{"compound": "Y2NiAuC", "space_group": "P4/mmm", "method": "r2SCAN", "Y 4d PDOS at EF (states/eV/Y atom)": 0.68, "Ni 3d PDOS at EF (states/eV/Ni atom)": 0.78, "Au 5d PDOS at EF (states/eV/Au atom)": 0.057, "C 2p PDOS at EF (states/eV/C atom)": 0.37}
{"compound": "tetragonal Ca₅Au₄Ga", "space_group": "#123", "method": "r2SCAN", "Ca 3d PDOS at EF (states/eV/Ca atom)": 0.54, "Au 5d PDOS at EF (states/eV/Au atom)": 0.046, "Ga 4s PDOS at EF (states/eV/Ga atom)": 0.037, "Ga 4p PDOS at EF (states/eV/Ga atom)": 0.62}